Computed values

Calculations on Lu2MgGe2 (space group P4/mbm) with r2SCAN meta-GGA yield a ħω_p of 2.93 eV, an rms band velocity at the Fermi level of 5.49 ×10⁵ m/s, a ρ·λ of 32.6 ×10⁻¹⁶ Ω m², a lowest free-carrier plasma energy of 2.57 eV, a max. plasma freq. of 3.53 eV and a ρλ product along the best axis of 22.3 ×10⁻¹⁶ Ω m².
Calculations on the (110) face of WRu2Ir (space group Cmcm) with r2SCAN meta-GGA yield a surface energy per unit area of 2.94 J/m^2.
With OFR2, we obtain for Ni2Co3RuSi4 (space group Fmm2) (remark: doubtful: it includes the strain energy of another functional's geometry) a ΔHf of -0.40 eV/atom.
Calculations on CsNiIrF6 (space group Imma) with HSE06 hybrid DFT yield a largest unsigned sphere-projected magnetic moment among nickel sites of 1.75 μ_B.
Calculations on SiP (space group R-3m) with r²SCAN+rVV10 yield a bulk modulus of 43 GPa.
Calculations on the F-43m ZnSe(100)/F-43m GaAs(100) heterointerface, coincidence cell 2 with r²SCAN+rVV10 with dielectric-dependent hybrid r²SCAN band edges yield a valence band discontinuity ΔEv (positive if higher in ZnSe) of -0.76 eV. In the lab, the interface of GaAs with ZnSe shows a valence band offset of 0.96 eV (GaAs's edge is the higher, (110) face, ZnSe grown on GaAs at 300 °C, XPS).
With r2SCAN meta-GGA, we obtain for Sm-type Y (space group R-3m) a ħω_p of 2.68 eV, an rms band velocity at the Fermi level of 3.46 ×10⁵ m/s, a ρ·λ of 24.2 ×10⁻¹⁶ Ω m², a lowest free-carrier plasma energy of 1.44 eV, a max. plasma freq. of 3.13 eV and a ρλ product along the best axis of 18.0 ×10⁻¹⁶ Ω m².
Calculations on Y2Au3Al4Si2 (space group Cmmm) with r2SCAN meta-GGA yield an elastic stiffness constant C11 of 165 GPa, an elastic stiffness constant C12 of 96.0 GPa, an elastic stiffness constant C13 of 78.2 GPa, an elastic stiffness constant C22 of 188 GPa, an elastic stiffness constant C23 of 85.2 GPa and an elastic stiffness constant C33 of 154 GPa.